DFT results

Pu2Pd2In (space group P4/mbm)
functional: DFT (r2SCAN)
formation energy per atom: -0.7 eV per atom

CuZn2GaTe4 (space group I-42m, no. 121)
functional: HSE06+SOC
Seebeck coefficient S (undoped, DOS scattering, 900 K): -275 μV K⁻¹

YVGe (space group P4/nmm, no. 129)
functional: DFT (r2SCAN)
spin polarization near EF: 38.76 %
largest atomic spin magnetic moment: 0.265 μ_B

Ba2As (space group I4/mmm, no. 139)
functional: r2SCAN+rVV10
remark: metallic, and in good metals electrons carry most of the heat
B/G: 1.69
longitudinal elastic wave velocity (vl): 3.16 km s⁻¹
vt: 1.82 km s⁻¹
mean acoustic wave velocity: 2.02 km s⁻¹
Debye temperature θD: 180 K
minimum lattice thermal conductivity κ_min: 0.34 W/(m K)

AgTiMoO6 (space group P1, no. 1)
functional: DFT (r2SCAN)
avg. spin mag. moment per Ag (own + induced): 0.79 μ_B

AgInAlSe4 (space group I-4)
functional: r2SCAN+rVV10
remark: elastically unstable
C12: 35.6 GPa
C13: 33.4 GPa
C33: 56.7 GPa
C44: 10.8 GPa
C66: 10.3 GPa

HfTaB2 (space group Amm2, no. 38)
functional: DFT (r2SCAN)
B0: 245 GPa

K2GaP2 (space group P21/c, no. 14)
functional: r2SCAN+rVV10
band center ε_3p − E_VBM of occupied P states: -2.29 eV